DFT results

Within MACE-MPA-0 (machine-learned potential), CeGdCuO4 [Cmcm] is found to have a conventional cell volume of 369.8 Å³ and a number of atoms in the cell of 28.
SnSiC2 [R3m] was studied in r²SCAN, where its conventional cell volume (hexagonal axes, 12 atoms) equals 164.0 Å³ and its volume per atom equals 13.67 Å³.
Within r²SCAN, MnPdGe [P-62m] is found to have a conventional cell volume of 134.9 Å³ and a number of atoms in the cell of 9.
Ti2W3 [Fmmm] was studied in r²SCAN, where its conventional cell volume equals 319.7 Å³ and its number of formula units Z equals 4.
Within GGA-PBEsol, AuAg3 [P63/mmc] is found to have a conventional cell volume (8 atoms) of 133.9 Å³.
Within LDA, La4Zn2In [R-3m] is found to have a conventional cell volume (hexagonal axes) of 586.9 Å³ and a number of atoms in the cell of 21.
RhCuZn2 [Fm-3m] was studied in r²SCAN, where its conventional cell volume equals 206.6 Å³, its number of formula units Z equals 4 and its volume per atom equals 12.91 Å³.
Within GGA-PBE, CoFe3B4 [Pm] is found to have a conventional cell volume (Z = 1) of 63.31 Å³.
AlNbO4 [Cmmm] was studied in r²SCAN, where its conventional cell volume equals 123.6 Å³ and its number of formula units Z equals 2.
Within PET-MAD-S 1.6 (machine-learned potential), Hf5Si3 [P63/mcm] is found to have a conventional cell volume (16 atoms) of 293.4 Å³.
LiBC [P63/mmc] was studied in HSE06, where its conventional cell volume (Z = 2) equals 45.18 Å³ and its volume per atom equals 7.530 Å³.
Li4PtO4 [I4/m] was studied in GGA-PBEsol, where its conventional cell volume (18 atoms) equals 172.7 Å³.
Nb8Ni3Pd [C2/m] was studied in HISS+SOC, where its conventional cell volume (Z = 2) equals 373.3 Å³.
In3Ga3AsN5 [Pm] was studied in GGA-PBEsol, where its conventional cell volume equals 372.0 Å³ and its number of atoms in the cell equals 24.
Within r²SCAN, Y4N2Te2Se [C2/m] is found to have a conventional cell volume (Z = 2) of 437.2 Å³.
Within r²SCAN, Ni2RhSn4 [R-3m] is found to have a conventional cell volume (hexagonal axes, 21 atoms) of 395.4 Å³.
Within r²SCAN, CaNiRh2B [P4/mmm] is found to have a conventional cell volume (5 atoms) of 69.20 Å³ and a volume per atom of 13.84 Å³.
Within vdW-DF-cx, Ca4LaN3 [R-3m] is found to have a conventional cell volume (hexagonal axes, 24 atoms) of 534.5 Å³.
SnNb2O6 [C2/c] was studied in RPBE, where its conventional cell volume equals 501.5 Å³ and its number of formula units Z equals 4.
CrZn [P4/mmm] was studied in MS-PBEl (remark: not the ground state; doubtful), where its conventional cell volume (Z = 1) equals 24.59 Å³.
Within r²SCAN, YbGa2Ge3 [Cmc21] is found to have a conventional cell volume of 1027 Å³ and a number of formula units Z of 8.
CuAu-ordered CuAlSe2 [P-4m2] was studied in PET-OMAD-S (machine-learned potential), where its conventional cell volume (Z = 1) equals 85.09 Å³.
Lu4N2S3 [Pnnm] was studied in HSE06, where its conventional cell volume (18 atoms) equals 346.9 Å³.
Within r²SCAN, In2IrO6 [P42/mnm] is found to have a conventional cell volume (Z = 2) of 220.9 Å³.